Simulation summary

Nb14VMo (space group P4/mmm) by r2SCAN => atomization energy per atom 6.28 eV atom⁻¹, ρ 8.51 g cm⁻³
Ba₆SrCa intermetallic (space group Amm2, no. 38) by r2SCAN => atomization energy per atom 2.02 eV atom⁻¹, ρ 3.18 g cm⁻³
lanthanum palladium nitride La₄PdN₂ (space group Cmcm, no. 63) by r2SCAN => atomization energy per atom 5.25 eV atom⁻¹, ρ 7.14 g cm⁻³
sodium magnesium uranium selenide Na₂MgUSe₄ (space group P2/m, no. 10) by r2SCAN+rVV10 => atomization energy per atom 4.11 eV atom⁻¹, ρ 5.33 g cm⁻³